DFT results

Crystal; Symmetry; Case; Functional; Remark; Result
LaPS; Pnma; temp. 600 K; DFT (r2SCAN); -; "median free path ℓ of the phonons that carry heat 13 nm; median heat-carrier speed 2.7 km/s; median relaxation time τ of the heat carriers 5.0 ps"
Mo2TaO6; P42nm; -; r2SCAN+U; -; "maximum altermagnetic spin splitting 0.34 eV; mean altermagnetic spin-splitting energy ⟨ΔE⟩ 0.081 eV; energy gain of the most stable altermagnetic configuration over the lowest non-altermagnetic one 1.9 meV per magnetic atom"
MoCaB3; P21/m; -; DFT (r2SCAN); -; "C44 141 GPa; C55 108 GPa; C66 155 GPa; C15 -14.1 GPa; C25 16.9 GPa; C35 43.3 GPa"
C3H3InO6; P63; point defect O_{i}; r2SCAN+rVV10 with HSE06 band edges; -; "zero-phonon line for electron capture in charge state 0 3.82 eV; E_rel (e⁻ capture at q = 0) 3.54 eV"
Cu3SrLi4F12; Im-3; -; r2SCAN+U; -; "asymmetry parameter of the electric field gradient at Cu 0.13; magnitude of the Cu quadrupole coupling constant 86.1 MHz; highest Cu NQR frequency 43.2 MHz; electric field gradient Vzz at F 7.40 ×10²¹ V/m²; asymmetry parameter of the electric field gradient at F 0.16"
dicobalt silicide/c-BN(110) metal-semiconductor junction; -; -; r2SCAN with HSE06 band edges; this method failed its lab check; "electron Schottky barrier 2.93 eV; hole Schottky barrier 2.85 eV"
Tl2KAsI6; R3; -; r2SCAN+rVV10; -; "K 3p orbital occupancy per atom 6.0; VBM-referenced center of mass of the occupied K 3p partial DOS -13.13 eV; Tl 6s orbital occupancy per atom 2.0; VBM-referenced center of mass of the occupied Tl 6s partial DOS -3.96 eV; Tl 6p orbital occupancy per atom 0.9; As 4s orbital occupancy per atom 2.0"
TiNiSi-type CoMnSi; -; double counting: fixed, bands: pbesol, kelvin: 600; PBEsol+DMFT at 600 K with a fixed double counting; -; share of the density of states projected onto magnetic ions at the poorer gap edge in dynamical mean-field theory (0 if there is no gap or a wide band sets it) 0.00 %
Ca2VH6; Fm-3m; -; r2SCAN shifted to the HSE06 gap; -; "direct-transition absorption onset at α = 10 × 10⁴ cm⁻¹ 3.45 eV; absorption coefficient at 589 nm from direct transitions 0.00 per μm; η_max of an ideal 0.5 μm thick solar cell (direct transitions only) 2.3 %"
GaPtY2; P4/mmm; -; DFT (r2SCAN); -; "real part ε1 of the complex permittivity for 633 nm light -7.5; imaginary part of the dielectric function at 633 nm 15"
AlLiK2P2; Ibam; free carriers (electrons); HSE06 with spin–orbit coupling; -; "maximum PF/τ at 300 K with a Seebeck coefficient of at least 100 μV/K in magnitude 6.7 ×10¹⁰ W/(m K² s); maximum PF/τ at 600 K with a Seebeck coefficient of at least 100 μV/K in magnitude 34 ×10¹⁰ W/(m K² s)"
SnMg3SrN4; Cm; -; r2SCAN shifted to the HSE06 gap; -; "calculated absorption onset relative to the band gap 0.16 eV; direct-transition absorption onset at α = 10 × 10⁴ cm⁻¹ 3.10 eV; absorption coefficient at 589 nm from direct transitions 0.44 per μm; η_max of an ideal 0.5 μm thick solar cell (direct transitions only) 17.9 %"